Task: estimate the DFT (r2SCAN) result for tetragonal Hf<sub>2</sub>Ni<sub>2</sub>AlAs [#122].
Answer: cell volume (24 atoms) 400.5 Å³ and volume per atom 16.69 Å³

Task: estimate the PET-OMAD-S (machine-learned potential) result for Cu12Al3Ge [Im-3m].
Answer: unit-cell volume 384.7 Å³ and number of formula units Z 2

Q: What does DFT (r2SCAN) give for tetragonal SRO [#140]?
A: The conventional cell volume is 243.8 Å³ and the number of atoms in the cell is 20.

Task: estimate the DFT (r2SCAN) result for hexagonal Ti<sub>4</sub>TaO<sub>2</sub> [#194].
Answer: unit-cell volume 182.8 Å³ and number of formula units Z 2

Q: What does DFT (r2SCAN) give for Co2NbAl [I4/mmm]?
A: The unit cell volume is 209.8 Å³ and the number of atoms in the cell is 16.

Q: What does DFT (PBEsol) give for cubic Y<sub>3</sub>Si [#221]?
A: The unit cell volume (4 atoms) is 96.20 Å³.

Task: estimate the DFT (r2SCAN) result for BaLaS2Br [P4/nmm].
Answer: volume of the conventional unit cell (Z = 2) 301.8 Å³

Task: estimate the DFT (r2SCAN) result for Mg4IrCu [I422].
Answer: volume of the unit cell (12 atoms) 215.6 Å³